Calculated properties

| Compound | Space group | System | Theory | Remark | Result |
|---|---|---|---|---|---|
| Y₃Au₃Sb₄ | I4̄3d | Y vacancy (V_Y) | r²SCAN with HSE06 band edges | further charges may be stable | zero phonon line (electron capture at charge -2) 0.68 eV; relaxation energy (electron capture at charge -2) 0.05 eV; emission peak if radiative (electron capture at charge -2) 0.63 eV; emission width at 300 K (electron capture at charge -2) 0.12 eV |
| MgSO4 | Pnma | interstitial Cu | r²SCAN with HSE06 band edges | further charges may be stable | zero phonon line (electron capture at charge +2) 5.90 eV; relaxation energy (electron capture at charge +2) 1.46 eV; mean phonon energy (electron capture at charge +2) 76 meV; lower bound on the Huang Rhys factor (electron capture at charge +2) 19.2; classical barrier to nonradiative capture (electron capture at charge +2) 3.39 eV; emission peak if radiative (electron capture at charge +2) 4.44 eV |
| Rb₄Mg₃H₁₀ | Cmce | H vacancy (V_H), Wyckoff position 8f (0, 0.24, 0.36) | r²SCAN with HSE06 band edges | - | zero phonon line (hole capture at charge 0) 2.71 eV; relaxation energy (hole capture at charge 0) 0.92 eV; mean phonon energy (hole capture at charge 0) 91 meV; classical barrier to nonradiative capture (hole capture at charge 0) 0.87 eV; emission peak if radiative (hole capture at charge 0) 1.79 eV; emission width at 300 K (hole capture at charge 0) 0.70 eV |
| fergusonite YNbO4 | C2/c | N on O's site, site 8f at 0.25 0.47 0.2 | r²SCAN with HSE06 band edges | - | zero phonon line (electron capture at charge 0) 3.39 eV; relaxation energy (electron capture at charge 0) 1.18 eV; mean phonon energy (electron capture at charge 0) 57 meV; lower bound on the Huang Rhys factor (electron capture at charge 0) 20.6; emission peak if radiative (electron capture at charge 0) 2.21 eV |
| Sn3TiO8 | Immm, orthorhombic | Dy substitutional on Sn, at (0, 0.5, 0.5) on the 2b Wyckoff position | HSE06 | further charges may be stable | zero phonon line (electron capture at charge 0) 3.37 eV; relaxation energy (electron capture at charge 0) 1.39 eV; mean phonon energy (electron capture at charge 0) 52 meV; lower bound on the Huang Rhys factor (electron capture at charge 0) 26.9; classical barrier to nonradiative capture (electron capture at charge 0) 0.70 eV; emission peak if radiative (electron capture at charge 0) 1.97 eV |
| Ga2SbP | I-42d | interstitial P | r²SCAN with HSE06 band edges | - | zero phonon line (electron capture at charge 0) 0.94 eV; relaxation energy (electron capture at charge 0) 0.26 eV; mean phonon energy (electron capture at charge 0) 25 meV; lower bound on the Huang Rhys factor (electron capture at charge 0) 10.3; classical barrier to nonradiative capture (electron capture at charge 0) 0.45 eV; emission peak if radiative (electron capture at charge 0) 0.68 eV |
| BiGaTeO₆ | P312 | Cr incorporated on the Ga sublattice (Cr_Ga) | r²SCAN with HSE06 band edges | further charges may be stable | zero phonon line (electron capture at charge +1) 2.61 eV; relaxation energy (electron capture at charge +1) 0.95 eV; mean phonon energy (electron capture at charge +1) 68 meV; lower bound on the Huang Rhys factor (electron capture at charge +1) 14.0; emission peak if radiative (electron capture at charge +1) 1.66 eV |
| PtSi₃P₂ | P1 | P vacancy (V_P), 1a position with (x, y, z) = (0.94, 0.56, 0.6) | r²SCAN with HSE06 band edges | - | zero phonon line (hole capture at charge -1) 0.56 eV; relaxation energy (hole capture at charge -1) 0.21 eV; mean phonon energy (hole capture at charge -1) 24 meV; lower bound on the Huang Rhys factor (hole capture at charge -1) 8.9; classical barrier to nonradiative capture (hole capture at charge -1) 0.14 eV; emission peak if radiative (hole capture at charge -1) 0.35 eV |